Calculated properties

We ran r²SCAN+rVV10 on CH6O8P2Pu (space group P21/c) and found that its energy above the convex hull is 68 meV per atom, its crystal binding energy relative to isolated atoms is 4.83 eV per atom, its ρ_calc is 4.32 g/cm3 and its formation energy per atom including spin-orbit coupling is -1.770 eV per atom.
We ran r2SCAN on ZnCrN2 (space group Pna21) and found that its root-mean-square displacement of Zn along one axis at 298 K is 0.078 Å, its root-mean-square displacement of Cr along one axis at 298 K is 0.064 Å and its root-mean-square displacement of N along one axis at 298 K is 0.073 Å.
We ran LDA on MgCd2ZnTe4 (space group R3m) (R3m-type order, 20% pairs of dissimilar atoms) (remark: doubtful: it includes the strain energy of another functional's geometry) and found that its energy relative to the R3m ordering with 40% unlike pairs is 1.465 meV per atom.
When SrGeV2O8 (space group C2/m) is calculated with r2SCAN, the energy above the convex hull is 5 meV per atom, the crystal binding energy relative to isolated atoms is 5.72 eV per atom and the ρ_calc is 3.93 g/cm3.
We ran r²SCAN+rVV10 shifted to the HSE06 gap on Ge2OF2 (space group C2/m) and found that its long-wavelength index of refraction is 1.91, its ε_∞ is 3.65, its index of refraction n for 589 nm light is 1.97, its birefringence in the long-wavelength limit is 0.089, its Δn at 589 nm is 0.106 and its ν_d is 21.
When La3Gd5O12 (space group I212121) (T/K = 300) is calculated with r2SCAN, the grain-interior phonon thermal conductivity parallel to a at 100 nm grain size is 3.6 W/m·K, the lattice thermal conductivity along the b axis within a single 100 nm grain is 3.5 W/m·K and the κ_L ∥ c (within one 100 nm grain) is 3.6 W/m·K.
When Hf3Au2Ga4 (space group C2/m) is calculated with r2SCAN, the ħω_p (intraband, unscreened) is 3.70 eV, the minimum Drude plasma frequency over polarization directions is 2.93 eV, the position of the lowest plasmon resonance is 15.13 eV, the opaque-surface solar absorptance α_sol is 46 %, the visible light transmittance of a 10 nm film is 22 % and the width of the hyperbolic frequency range is 0.00 eV.
When Ba2AgAuTe2F2 (space group P-4m2) is calculated with PBEsol, the average electron effective mass is 0.25 m0.
When V2GaSn (space group P-6m2) is calculated with r2SCAN, the highest magnetic moment on any atom is 1.73 Bohr magnetons, the μ_0M_s is 0.09 T, the magnitude of the spin polarisation P at the Fermi energy is 20 % and the energy of the lowest non-ferromagnetic order relative to the ferromagnetic state is -100 meV per magnetic atom.
We ran r2SCAN on Ca2Al3Ga5 (space group Amm2) (+1% biaxial strain in the (010) plane) and found that its longest Ga–X distance (X = first-shell neighbor) is 2.625 Å and its ε_⊥ (normal to the (010) plane) is -0.747 %.
We ran r²SCAN + spin-orbit coupling on Sc2ZrFe9 (space group R-3m) and found that its orbital moment μ_L of Sc for spins parallel to the c axis is -0.003 Bohr magnetons and its Sc orbital moment for magnetization along the a axis is -0.003 Bohr magnetons.
We ran r2SCAN on Na2CeMnSe4 (space group P2/m) and found that its barycentre of the filled part of the Se 4p band referenced to the valence band edge E_v is -2.21 eV.